r2SCAN + SOC predicts that Rb2SnSeS2 (C2/m, no. 12) has a magnitude of the valence-band spin splitting of 0.00 meV, a VB spin-splitting coefficient α of 0.00 eV Å, a conduction-electron spin splitting of 0.00 meV and a conduction-band spin-splitting constant α of 0.00 eV Å. DFT-r2SCAN gives rubidium sodium phosphide (Rb2NaP) (P63/mmc, no. 194) (-0.75% isotropic strain within the (0001) plane) a softest optical mode frequency at q = 0 (negative if unstable) of 50.94 1/cm. DFT-r2SCAN gives Y8Ge3AsS4 (R-3m, no. 166) a calculated band gap of 0.0 eV. DFT-r2SCAN predicts that the Sr-Y-In compound SrYIn2 (P4/mmm, no. 123) has a Vzz(In) of 1.38 ×10²¹ V/m², an indium electric field gradient (EFG) asymmetry parameter of 0.00, a magnitude of the In quadrupole coupling constant of 25.8 MHz and a highest zero-field quadrupole resonance frequency of the In nuclei of 4.30 MHz. DFT-r2SCAN gives Th2Co (C2/m) a mean Bader atomic volume of thorium of 27.5 Å3 and a mean Bader atomic volume of cobalt of 18.6 Å3. r2SCAN+rVV10 predicts that amorphous Nb0.34Zr0.3Y0.2Sc0.16O1.99 (remark: a learned potential made the glass) has a ρ of 5.01 g/cm³. r2SCAN+U predicts that lithium manganese chloride (LiMnCl3) (R-3, no. 148) has a Li–Cl nearest-neighbor distance of 2.50 Å and a Mn–Cl nearest-neighbor distance of 2.51 Å. DFT-HSE06 predicts that Sr2BeGe2O7 (P-421m, no. 113) has a calculated minimum direct band gap of 5.76 eV and a calculated band gap in the presence of spin-orbit coupling of 5.59 eV.